Simulation summary

Calculations on Pnma IrSi(010) on P21/m ZrSe3(001) with r2SCAN+rVV10 yield a shortest interatomic distance across the interface of 2.36 Å and an interface dipole barrier of 0.175 eV.

With r2SCAN+rVV10, we obtain for Ni$_{3}$N(0001) deposited on Sb$_{2}$Se$_{3}$(100) a shortest interatomic distance across the interface of 2.21 Å and an interface dipole barrier of 0.10 eV.

Calculations on Pd$_{3}$S(001) deposited on AlGaN$_{2}$(100) [wurtzite (11-20)] with r2SCAN+rVV10 yield a shortest interatomic distance across the interface of 2.14 Å.

With r2SCAN+rVV10, we obtain for AuSn(0001) deposited on Ag(111), coincidence cell 3 a shortest interatomic distance across the interface of 2.68 Å.